r²SCAN+U gives Ba2CoF6 (P-1, no. 2) a Ba a-axis RMS displacement at 298 K of 0.093 Å, a b-axis RMS displacement of Ba at 298 K of 0.093 Å, a root-mean-square displacement of barium along the c axis at 298 K of 0.097 Å, a Co a-axis RMS displacement at 298 K of 0.083 Å, a b-axis RMS displacement of Co at 298 K of 0.083 Å and a root-mean-square displacement of cobalt along the c axis at 298 K of 0.085 Å.

r²SCAN+rVV10 gives ordered Cd0.25Zn0.75Se (Amm2, no. 38) a Se a-axis RMS displacement at 298 K of 0.105 Å, a b-axis RMS displacement of Se at 298 K of 0.107 Å and a root-mean-square displacement of selenium along the c axis at 298 K of 0.105 Å.